Within r²SCAN0, orthorhombic NaClO₄ is found to have a calculated band gap of 9.39 eV.
Cd₃SrK₂ (P6₃/mmc) was studied in DFT-PBE, where its density equals 3.65 g/cm³, its energy above competing phases equals 113 meV/atom, its cohesive energy equals 1.02 eV/atom and its states at Fermi level equals 0.61 per eV per atom.
Within r²SCAN+rVV10, Li9Pd2O4F5 (Immm) is found to have a volume of 9.1 Å³/atom.
3C-SiC (F-43m) (biaxially strained by -3.6% in the (001) plane) was studied in DFT-PBEsol, where its hole mass (harmonic mean over directions) equals 0.528 m_e, its shear modulus (Hill average) equals 191.5 GPa, its Young's modulus (Hill average) equals 463.4 GPa, its energy relative to the unstrained cell equals 39.38 meV/atom and its mean in-plane stress, positive in tension equals -17.60 GPa. When unstrained SiC (3C, F-43m) is measured, the hole mass is 0.45 m_e. When unstrained SiC (β, F-43m) is measured, the Young's modulus is 420 GPa. When unstrained SiC (β, cubic, F-43m) is measured, the shear modulus is 168.3 GPa.